Computed values

r2SCAN meta-GGA run on Zn4SbPN6 [Cm] finished: CBM effective mass = 0.22 m₀
r2SCAN meta-GGA run on Ca2SiS8O28 [P21/c] finished: CBM effective mass = 0.78 m₀
r2SCAN meta-GGA run on TlAg2VS4 [I-42m] finished: CBM effective mass = 0.41 m₀
r²SCAN+U+rVV10 run on VPbRbCl6 [P312] finished: CBM effective mass = 10.00 m₀
DFT (PBEsol) run on AlCo2Ta2As [I-42d] (remark: doubtful) finished: CBM effective mass = 1.31 m₀
r2SCAN meta-GGA run on UBaPO2 [Cmcm] finished: CBM effective mass = 1.60 m₀
r²SCAN+rVV10 run on C10H6CaN4O4 [I41/amd] finished: CBM effective mass = 4.50 m₀
r²SCAN+rVV10 run on C4H10BN3 [P21/c] finished: CBM effective mass = 5.90 m₀
r²SCAN+U run on Mo6Fe4Mg3O24 [P-1] finished: CBM effective mass = 9.00 m₀
r²SCAN+U run on NiLaTeO6 [C2] finished: CBM effective mass = 3.50 m₀
DFT (PBEsol) run on Pb2GeO4 (lead orthogermanate) [Fddd] finished: CBM effective mass = 0.54 m₀
DFT (PBEsol) run on GaAl3Hg2Se4 [Cm] (remark: doubtful) finished: CBM effective mass = 0.28 m₀